Computed values

## PbFCl-type NdSF
PBEsol results
unit cell volume (Z = 2): 102.9 Å³